Computed values

Compound & Symmetry & Case & Theory & Remark & Result \\
\hline
PrSc3(BO3)4 & C2/c & (001) surface, ending in O over O and B, from the bulk band edges & r2SCAN & 4f levels left out & surface ionization potential (IP) 7.16 eV \\
rhombohedral SnB$_{2}$VO$_{6}$ & R-3 & - & PBEsol & - & magnetic moment per atom 0.10 μ_B/atom \\
hexagonal CsLuO$_{2}$ & P6$_{3}$/mmc & - & r²SCAN+D3(BJ)-ATM & - & total (electronic + ionic) dielectric constant 16.4 \\
tetragonal Zr$_{5}$CN$_{4}$ & I4/m & - & r2SCAN & - & B$_{0}$ 256 GPa \\